First-principles data

LiRhTlV (F-43m, cubic)
functional: PBEsol
unit-cell volume: 238.9 Å³
number of formula units Z: 4

F6RaV (R-3m, rhombohedral)
functional: PBEsol
unit-cell volume (hexagonal axes): 350.4 Å³
number of atoms in the cell: 24
volume per atom: 14.60 Å³

As2PtSr (Cmcm, orthorhombic)
functional: r2SCAN
unit-cell volume (Z = 4): 353.6 Å³
volume per atom: 22.10 Å³

Cd7P10 (Fdd2)
functional: r2SCAN+rVV10
unit-cell volume: 2928 Å³
number of formula units Z: 8
volume per atom: 21.53 Å³

O3TiTl2 (Cmcm, orthorhombic)
functional: PBE
unit-cell volume (Z = 4): 503.8 Å³

Cl2CsISn (P4/mmm, tetragonal)
functional: PET-MAD-S 1.6 (machine-learned potential)
unit-cell volume (5 atoms): 194.3 Å³
volume per atom: 38.85 Å³

PbSeTeZn (R3m, rhombohedral)
functional: LDA
unit-cell volume (hexagonal axes, Z = 3): 382.2 Å³
volume per atom: 31.85 Å³

ordered Mg0.6Hg0.4Te (R3m, rhombohedral)
functional: PBEsol
unit-cell volume (hexagonal axes, 30 atoms): 1014 Å³

LuThO3Cl (P4/nmm)
functional: optB86b-vdW
unit-cell volume (12 atoms): 189.6 Å³

Lu2SnTe (I-42d, tetragonal)
functional: PBEsol
unit-cell volume (Z = 4): 611.3 Å³
volume per atom: 38.21 Å³

Ba3F2O5Y2 (I4/mmm, tetragonal)
functional: LDA
unit-cell volume (Z = 2): 414.3 Å³

Ge7Sb (R3m, rhombohedral)
functional: r2SCAN
unit-cell volume (hexagonal axes): 493.5 Å³
number of formula units Z: 3

ordered CdSe0.75S0.25 (P-43m, cubic)
functional: Stillinger-Weber (force field)
unit-cell volume: 215.6 Å³
number of atoms in the cell: 8

Ag2Pd5S (I4mm, tetragonal)
functional: vdW-DF-C09
unit-cell volume (Z = 2): 248.1 Å³

full-Heusler GeRu2Ti
functional: PBE+D3
unit-cell volume (16 atoms): 217.9 Å³
volume per atom: 13.62 Å³

ordered Ba0.5Sr1.5Cu (C2/m, monoclinic)
functional: PET-OMat-S (machine-learned potential)
unit-cell volume: 939.5 Å³
number of atoms in the cell: 24
volume per atom: 39.15 Å³

AlFe7 (Im-3m, cubic)
functional: r2SCAN
unit-cell volume (16 atoms): 190.6 Å³

Ba3Ca (P4/mmm)
functional: r2SCAN
unit-cell volume: 238.4 Å³
number of atoms in the cell: 4

diyttrium tritelluride (C2/c, monoclinic)
functional: r2SCAN+rVV10
unit-cell volume: 692.6 Å³
number of atoms in the cell: 20

Bi2CuRb5 (R-3m, rhombohedral)
functional: PET-OMat-S+D3(BJ) (machine-learned potential)
unit-cell volume (hexagonal axes, 24 atoms): 977.6 Å³
volume per atom: 40.73 Å³

Na2O6TeV (R3, rhombohedral)
functional: PBE+U
unit-cell volume (hexagonal axes, Z = 3): 387.3 Å³

calcium hexafluoroplumbate(IV) (Fm-3m, cubic)
functional: vdW-DF-C09
unit-cell volume: 641.1 Å³
number of atoms in the cell: 32

GeMnZr (I4/mmm, tetragonal)
functional: r2SCAN+rVV10
unit-cell volume (12 atoms): 208.5 Å³

BiRhS (P213, cubic)
functional: MACE-MPA-0+D3(BJ) (machine-learned potential)
unit-cell volume: 232.6 Å³
number of atoms in the cell: 12
volume per atom: 19.38 Å³